Calculated properties

crystal & symmetry & case & theory & remark & result \\
\hline
Ga3 Pd5 Y2 & Cmc2$_1$ & - & r²SCAN & - & states at the Fermi level per eV per atom of its element (Y 4d) 0.61; states at the Fermi level per eV per atom of its element (Pd 4d) 0.18; states at the Fermi level per eV per atom of its element (Ga 4s) 0.051; states at the Fermi level per eV per atom of its element (Ga 4p) 0.43 \\
rock-salt BaO & Fm-3m & +1.5% shear strain between [001] and [110] & HSE & doubtful & hole mass (harmonic mean over directions) 0.963 m_e \\
As4 Co6 La1 & P$\bar{6}$m2 & - & r²SCAN & - & plasma frequency 2.05 eV; rms Fermi velocity 2.04 ×10⁵ m/s; resistivity times mean free path 26.6 ×10⁻¹⁶ Ω m²; lowest plasma frequency 1.23 eV; highest plasma frequency 3.09 eV; resistivity times mean free path along best axis 12.8 ×10⁻¹⁶ Ω m² \\
vanadium(IV) selenide (VSe$_2$) & P$\bar{6}$m2 & - & r²SCAN+SOC & - & magnetic anisotropy constant -0.92 MJ/m³; magnetic anisotropy energy -0.36 meV per magnetic atom \\
Co4 Fe3 Ga1 & P4/mmm & - & r²SCAN & - & mean Bader basin volume (Fe) 10.8 Å³; mean Bader basin volume (Co) 11.9 Å³; mean Bader basin volume (Ga) 11.9 Å³ \\
F6 Fe1 Rh1 & P$\bar{3}$1c & - & r²SCAN+U & - & energy above hull 27 meV/atom; density 4.76 g/cm³ \\
Al3 La2 Pt1 & R$\bar{3}$m & pressure: 2 GPa & HSEsol & - & density of states within about 0.2 eV of the Fermi level 0.424 states/eV per atom \\
Ge2 Li1 Pr1 & Pnma & (001) surface, Ge termination above Pr & r²SCAN & - & work function 3.4 eV \\
Ag4 Au11 Ni1 & I4/mmm & (111) surface, slab: large & BEEF-vdW, on RPBE's structures & - & adsorption energy of COOH by BEEF-vdW -0.58 eV \\
Sb1 Se4 Sr6 & Cmcm & - & r²SCAN+rVV10 & - & states at the Fermi level per eV per atom of its element (Sr 4d) 0.029; states at the Fermi level per eV per atom of its element (Sb 5s) 0.00; states at the Fermi level per eV per atom of its element (Sb 5p) 0.015; states at the Fermi level per eV per atom of its element (Se 4p) 0.001 \\
Co3 Ni3 Se8 & R$\bar{3}$m & - & r²SCAN & - & field gradient Vzz (Co) -2.80 ×10²¹ V/m²; field gradient's asymmetry (Co) 0.17; quadrupole coupling size (Co) 28.4 MHz; highest NQR line (Co) 6.08 MHz \\
Ca1 Cu2 F8 Sr1 & I$\bar{4}$ & - & r²SCAN and HSE06 & - & electronic permittivity 2.24; ionic permittivity 5.97; refractive index 1.50; birefringence 0.049; reflectance below the gap 0.040; electronic polarisability 11.3 Å³ per formula unit \\